Calculations on C13H12Br2N2Zn [P-1] with r²SCAN+rVV10 yield a unit cell volume of 683.4 Å³ and a number of formula units Z of 2.

With SOGGA, we obtain for Cd2Se5Zn3 [Imm2, orthorhombic] a cell volume of 486.9 Å³ and a number of formula units Z of 2.

Calculations on Cr2In3O12Sc [Amm2, orthorhombic] with PBEsol yield a conventional cell volume (36 atoms) of 434.1 Å³.

With r2SCAN, we obtain for O6ScTa2 [P321, trigonal] a conventional cell volume of 311.3 Å³ and a number of formula units Z of 3.

With PET-MAD-S 1.6+D3(BJ) (machine-learned potential), we obtain for BaClSe2Y [P4/mmm, tetragonal] a unit cell volume of 155.5 Å³ and a number of formula units Z of 1.

With HSE06, we obtain for BaSr3Au4Sb4 [C2/m] a conventional cell volume of 696.3 Å³ and a number of formula units Z of 2.

With r2SCAN, we obtain for Al3Dy [R-3m, rhombohedral] a unit cell volume (hexagonal axes) of 690.1 Å³, a number of formula units Z of 9 and a volume per atom of 19.17 Å³.

Calculations on Al2B2N3P [Pmm2, orthorhombic] with rev-vdW-DF2 yield a unit-cell volume (Z = 1) of 100.3 Å³ and a volume per atom of 12.54 Å³.

Calculations on beta-Sr2SiO4 [P21/c] with r²SCAN+rVV10 yield a unit cell volume (28 atoms) of 386.4 Å³.

Calculations on FTe2W [R-3m, rhombohedral] with PBEsol yield a volume of the unit cell (hexagonal axes) of 267.6 Å³ and a number of formula units Z of 3.

With PET-OMAD-S (machine-learned potential), we obtain for Au2Ge3 [P63/mmc, hexagonal] a volume of the conventional unit cell (10 atoms) of 195.9 Å³.

Calculations on RbNa3Mg4F12 [Cmcm] with r2SCAN yield a unit cell volume of 952.0 Å³ and a number of formula units Z of 4.

Calculations on B6Co2Y [Immm, orthorhombic] with r2SCAN yield a conventional cell volume of 157.9 Å³, a number of atoms in the cell of 18 and a volume per atom of 8.770 Å³.

With r²SCAN+U, we obtain for Li4MnO6Pb [C2, monoclinic] a cell volume of 232.6 Å³, a number of atoms in the cell of 24 and a volume per atom of 9.690 Å³.

Calculations on Si with LDA yield a volume of the unit cell (8 atoms) of 157.5 Å³.

With PBEsol, we obtain for Ca2Ge3Ir [P6/mmm, hexagonal] a unit cell volume of 257.5 Å³ and a number of formula units Z of 2.

Calculations on Al2CaGa2 [P4/nmm, tetragonal] with PET-OMat-S (machine-learned potential) yield a unit-cell volume of 206.1 Å³ and a number of atoms in the cell of 10.

With r2SCAN, we obtain for O5Os2 [C2/c, monoclinic] a unit cell volume of 304.4 Å³ and a number of formula units Z of 4.

With SevenNet-l3i5 (machine-learned potential), we obtain for B2 RuZr a unit cell volume of 35.34 Å³ and a number of formula units Z of 1.

With MACE-MPA-0 (machine-learned potential), we obtain for B12Gd [Fm-3m, cubic] a conventional cell volume of 425.1 Å³ and a number of atoms in the cell of 52.

Calculations on CuGaBr4 [I-4] with PBEsol (remark: doubtful: two programs disagree under PBEsol) yield a volume of the conventional unit cell (Z = 2) of 346.9 Å³.

With r2SCAN, we obtain for CaLaMg [I4mm, tetragonal] a cell volume V (6 atoms) of 207.3 Å³ and a volume per atom of 34.54 Å³.

With PBE, we obtain for HfO8TiZr2 [I-4, tetragonal] a unit-cell volume of 269.7 Å³, a number of formula units Z of 2 and a volume per atom of 11.24 Å³.

Calculations on N2TiW [R-3m, rhombohedral] with PBEsol yield a unit cell volume (hexagonal axes) of 115.6 Å³, a number of atoms in the cell of 12 and a volume per atom of 9.630 Å³.

Calculations on HgLiN [R3m, rhombohedral] with LDA yield a unit cell volume (hexagonal axes, 18 atoms) of 237.8 Å³.

Calculations on Mg2TiO4 [Imma] with HSE06 yield a unit-cell volume (56 atoms) of 597.7 Å³.

Calculations on Pt3SSe5 [P3m1, trigonal] with rev-vdW-DF2 yield a volume of the unit cell of 187.8 Å³ and a number of formula units Z of 1.

Calculations on TeZn with LDA yield a cell volume V of 213.5 Å³ and a number of atoms in the cell of 8.

Calculations on GaLiS2 [Pna21, orthorhombic] with HSE06 yield a cell volume V of 322.4 Å³ and a number of formula units Z of 4.

Calculations on K3Sn3SrTl [P-1, triclinic] with r2SCAN yield a unit-cell volume of 604.0 Å³ and a number of formula units Z of 2.

With SevenNet-0 (machine-learned potential), we obtain for cubic perovskite BaRuO3 [Pm-3m] a cell volume of 67.27 Å³, a number of atoms in the cell of 5 and a volume per atom of 13.45 Å³.

With RPBE, we obtain for GaIn5P5Sb [P3m1, trigonal] a volume of the conventional unit cell of 334.3 Å³, a number of atoms in the cell of 12 and a volume per atom of 27.86 Å³.